| formula | space group | case | theory | result |
|---|---|---|---|---|
| Sr₂Au₂PAs | P6̄m2 | -1.2% uniaxial strain along [11-20] | WC | total energy per atom referenced to zero strain 1.398 meV per atom; uniaxial stress σ (positive in tension) -1.543 GPa |
| K₂Li₂TiSe₄ | C222 | +1.5% shear strain between [100] and [001] | vdW-DF | total energy per atom referenced to zero strain 0.239 meV per atom; τ 0.175 GPa |